formula	space group	method	Nv at 300 K [per cm³]	energy offset ΔE to the next same-spin valence band [eV]	depth of the opposite-spin valence-band top below the VBM [eV]
CaMnO3	Cmcm	r2SCAN+U	1.5e+20	0.29	0.28
NbTiI6	C2/m, no. 12	r2SCAN+U+rVV10	6.9e+19	0.02	1.08
W2EuTlO8	C2/c, no. 15	DFT-r2SCAN	6e+19	0.03	0.01
MnAgLiI4	I-4, no. 82	r2SCAN+U+rVV10	6.5e+19	0.00	0.41
GdY2N3	P-3m1	DFT-r2SCAN	1.4e+19	0.00	0.40
C24H24CuN6O8S2	P-1, no. 2	r2SCAN+rVV10	3.3e+19	0.30	0.14
CuGa2GeO6	P1	DFT-r2SCAN	2.5e+20	1.02	0.50
CrCuBaS3	Cmcm, no. 63	DFT-r2SCAN	2.5e+19	0.12	0.04
VRb2I4Br2	C2/m, no. 12	r2SCAN+U+rVV10	6e+19	0.11	0.01
CaCr2O9P2	Pnma, no. 62	r2SCAN+U	6.9e+20	0.00	1.55
CoGdTeO6	P-31c, no. 163	r2SCAN+U	1.2e+21	0.00	0.03
SnCrGeO6	P4_2nm, no. 102	r2SCAN+U	9.6e+19	0.00	0.22